Simulation summary

With r2SCAN meta-GGA, we obtain for Na₂₆Li₂Mg₂₄RhBi₂₅ (P2, monoclinic) (remark: the magnetic order is undecided) a magnetic moment of 0.99 μB/formula unit.

With r2SCAN meta-GGA, we obtain for Be4Te3Se (I-42m) a net magnetic moment of 0.00 μB/formula unit.

With r2SCAN meta-GGA, we obtain for Ba₃NbO₆ (P1, triclinic) (remark: the magnetic order is undecided) a magnetic moment of 1.0 μB/formula unit.

With r2SCAN meta-GGA, we obtain for Ti₆NiGe₂ (P-62m, hexagonal) a net moment per formula unit of 0.00 μB.

With r2SCAN meta-GGA, we obtain for Sc₇V₈TcO₃₂ (C2, monoclinic) a net magnetisation of 0.00 μB per formula unit.

With DFT-LDA, we obtain for Re₂CoZn (P4mm, tetragonal) (remark: another spin order may be lower) a total magnetic moment of 0.71 μB per formula unit.

Calculations on HoIrSn (P-62m) with r2SCAN meta-GGA (remark: 4f moments left out) yield a total magnetic moment of 0.00 μB per formula unit.

Calculations on BiGaO₃ (R-3, rhombohedral) with r2SCAN meta-GGA yield a magnetic moment per formula unit of 0.00 μB.

With r2SCAN+rVV10, we obtain for C15 ZrFe₂ a total spin moment per formula unit of 3.53 μB.

With GGA-PBEsol, we obtain for NaCl-type UBi (remark: another spin order may be lower) a magnetic moment of 2.73 μB per formula unit.

With GGA-PBEsol, we obtain for FeMnB2 (I-4m2) (remark: another spin order may be lower) a magnetic moment per formula unit of 2.93 μB.

With r2SCAN meta-GGA, we obtain for BaRhPO6 (P312) (remark: another spin order may be lower) a total spin moment of 2.00 μB/formula unit.

With r2SCAN+U+rVV10, we obtain for MnSnF4 (C2) a magnetic moment of 0.00 μB/formula unit.

With GGA-PBEsol, we obtain for Co₃NiRu₄ (Im-3m, cubic) (remark: another spin order may be lower) a net magnetisation of 4.73 μB per formula unit.

Calculations on MoSbF₆ (R-3, rhombohedral) with TASK (remark: another spin order may be lower) yield a magnetic moment per formula unit of 3.00 μB.

With r2SCAN meta-GGA, we obtain for IrCo₁₁ (P-62m, hexagonal) (remark: another spin order may be lower) a magnetic moment of 19.83 μB per formula unit.

With r2SCAN+U, we obtain for K2MoF6 (P-3m1) a magnetic moment per formula unit of 2.00 μB.

With r2SCAN meta-GGA, we obtain for Ca2MgMoO6 (P21/c) a net magnetic moment of 0.00 μB/formula unit.

With r2SCAN+U, we obtain for Li4Ni3Ti2O9 (C2/m) (remark: the magnetic order is undecided) a total spin moment per formula unit of 6.00 μB.

With r2SCAN meta-GGA, we obtain for Sr₃CoNiO₆ (R-3c, rhombohedral) (remark: another spin order may be lower) a net magnetisation of 3.00 μB per formula unit.

Calculations on rhombohedral LaFeO₃ with r2SCAN meta-GGA (remark: other calculations of this phase find no net moment) yield a total spin moment per formula unit of 4.94 μB.

With GGA-PBE, we obtain for Eu(OH)Cl (P3m1, trigonal) a net magnetisation of 7.0 μB per formula unit.

Calculations on TaFe (Pm-3m, cubic) with HSE06 hybrid DFT yield a magnetic moment of 1.01 μB per formula unit.

With r2SCAN+rVV10, we obtain for RaTe (Fm-3m, cubic) a net magnetisation of 0.00 μB per formula unit.

With r2SCAN meta-GGA, we obtain for FePtSi₂ (P4/mmm, tetragonal) (remark: another spin order may be lower) a total spin moment of 1.58 μB/formula unit.

Calculations on RbCuFeTe₂ (I-4m2, tetragonal) with MS-PBEl (remark: not the ground state) yield a total spin moment of 3.94 μB per formula unit.

With HSE06+D3, we obtain for LiYSnBr₆ (P312, trigonal) a total magnetic moment of 0.00 μB/formula unit.

Calculations on BaRh₂Si₂ (C2/c, monoclinic) with r2SCAN meta-GGA yield a total spin moment of 0.00 μB per formula unit.

Calculations on LaFeGe2O7 (P21/c) with r2SCAN+U yield a total spin moment of 0.00 μB per formula unit.

With r2SCAN meta-GGA, we obtain for Ga₄O₃ (Pbca, orthorhombic) a net magnetisation of 0.00 μB per formula unit.

Calculations on Tb2IrZn (P21/m) with r2SCAN meta-GGA (remark: 4f moments left out) yield a total spin moment per formula unit of 0.00 μB.

Calculations on AsTeCl (C2/m, monoclinic) with r2SCAN+rVV10 yield a magnetic moment of 0.00 μB per formula unit.